DFT results

crystal; space group; case; expt.; theory; remark; result
LaPt2AlSi; P4/nmm, tetragonal; -; -; r2SCAN; -; "average Bader volume of La 20.3 Å³; average Bader volume of Pt 26.8 Å³; average Bader volume of Al 7.7 Å³; average Bader volume of Si 12.6 Å³"
Mg2InSbN4; Pmn21, orthorhombic; -; -; r2SCAN with spin–orbit coupling; -; Seebeck coefficient at zero doping and 900 K with 1/τ(E) ∝ DOS(E) -815 μV/K
alpha-quartz GeO2; P3121; Si on Ge's site next to Y on Ge's site; -; HSE06; "Si_Ge–Y_Ge can rearrange into a lower defect; the host may rearrange around Si_Ge–Y_Ge(+2); Y_Ge can rearrange into a lower defect; the host may rearrange around Y_Ge(+2); a lower state of Y_Ge(+2) may be missing"; binding energy of the complex for (Si_Ge-Y_Ge)[+2] from Si_Ge[0] + Y_Ge[+2] (positive = bound) 0.06 eV
Ta2Ni2Ru; P4/mbm, tetragonal; -; -; r2SCAN; -; "5d orbital population per Ta atom (occupied states) 4.0; mean energy of the filled tantalum 5d states measured from the Fermi level -2.80 eV; 3d orbital population per Ni atom (occupied states) 8.7; mean energy of the filled nickel 3d states measured from the Fermi level -2.70 eV; 4d orbital population per Ru atom (occupied states) 7.3; mean energy of the filled ruthenium 4d states measured from the Fermi level -2.13 eV"
antimonselite (Sb2Se3); -; substitutional Er on the Sb site, on the 4c site with fractional coordinates (0.03, 0.25, 0.17); -; r2SCAN+rVV10 with HSE06 band edges; -; "zero-phonon line (ZPL) for electron capture at q = +2 0.89 eV; classical CC-diagram barrier to nonradiative electron trapping by a defect of charge +2 0.00 eV"
wurtzite CdSe; P63mc; -; refractive index 2.4818 (at 1600 nm, in the basal plane, 298 K), refractive index 2.542 (wurtzite, single crystal, at 1150 nm, along c); r2SCAN and r2SCAN+rVV10; -; "ordinary index of refraction no (E ⊥ c) 2.517; index of refraction for c-polarized light 2.536"
CaNi2F6; P-31m, trigonal; at T = 300 K; -; r2SCAN+U; -; "50% thermal conductivity accumulation frequency at 100 nm grain size 103 cm⁻¹; 90% thermal conductivity accumulation frequency at 100 nm grain size 227 cm⁻¹"
Tb2CrN4; P21/m, monoclinic; -; -; r2SCAN; -; "electron m* (∥ b) 1.0 m_0; conduction-band effective mass at 3° from the c axis 1.5 m_0; mn* at 3° to the bc-plane normal 4.5 m_0"
NaAlPoTe; Ima2; -; -; r2SCAN; -; formation energy per atom -0.7 eV atom⁻¹
Ga3Te4; C2/m, monoclinic; -; -; PBEsol; -; density of electronic states g(E) within roughly 0.2 eV on either side of the Fermi level 0.238 states/eV per atom
SrCa2Ga2As4; C2/m; -; -; r2SCAN; -; lowest Γ-point phonon frequency excluding acoustic modes (imaginary reported as negative) 76.70 cm⁻¹
La2Ir4ZnGe3; P-4m2, tetragonal; -; -; r2SCAN; -; "a-axis length 4.245 Å; unit-cell parameter c 10.34 Å"
C4H5LiO6; P21, monoclinic; electron transport; -; HSE06 with spin–orbit coupling; -; "maximum power factor per unit relaxation time (PF/τ) at 300 K 19 ×10¹⁰ W/(m K² s); maximum power factor per unit relaxation time (PF/τ) at 600 K 20 ×10¹⁰ W/(m K² s); maximum power factor per unit relaxation time (PF/τ) at 900 K 17 ×10¹⁰ W/(m K² s)"
zinc-blende BeSe; F-43m; Al on Be's site, in the growth that favours it most; -; r2SCAN with HSE06 band edges; further charges may be stable; "E_f(q = +1, EF = E_VBM) -1.41 eV; E_f(q = -1, EF = E_VBM) 5.79 eV"
SnC2N2S2; P-1, triclinic; -; -; rVV10; -; lowest Γ-point phonon frequency excluding acoustic modes (imaginary reported as negative) 39.80 cm⁻¹
BaAg2Te2; Pnma, orthorhombic; -; -; HSE06+D3; -; theoretical energy gap 1.5 eV
Sc6Ga2C; Fm-3m, cubic; -; -; r2SCAN; -; electron count per formula unit in the interstitial region 0.72
La dopant on the interfacial Co site of the CoSi2(001)/Si0.5Ge0.5(001) contact; -; areal density 1.62 × 10¹⁴ cm⁻²; -; HSE06; "another sort of site lies lower; a lone dopant may differ; an idealized interface; the same calculation in r2SCAN failed its lab check"; "n-type SBH 0.47 eV; valence-band Schottky barrier 0.46 eV"
ordered CoSe0.5S1.5; P-3m1, trigonal; -; -; r2SCAN+rVV10; -; "distance between the nearest cobalt and sulfur atoms 2.23 Å; distance between the nearest cobalt and selenium atoms 2.35 Å"
Y2CSb; P63/mmc; -; -; r2SCAN; -; ρλ figure of merit along the worst transport axis 412 ×10⁻¹⁶ Ω m²
KBiCdBr6; P-31c, trigonal; -; -; r2SCAN+rVV10; -; "conduction-band effective mass parallel to the ab plane 0.92 m_0; conduction-band effective mass along c 3.2 m_0"
CuGePS; R3m, rhombohedral; substitutional Mg on the Cu site, in the growth regime where the defect forms most readily; -; r2SCAN with HSE06 band edges; -; "E_f(q = +1, EF = E_VBM) 0.66 eV; E_f(q = 0, EF = E_VBM) 1.28 eV"
BiFePtO6; P-31c; at 300 K; -; r2SCAN+U; -; "50% thermal conductivity accumulation frequency at 100 nm grain size 80 cm⁻¹; 90% thermal conductivity accumulation frequency at 100 nm grain size 159 cm⁻¹"
ordered YSb0.25As0.75; Cmmm, orthorhombic; -; -; HSE06; -; theoretical energy gap 0.0 eV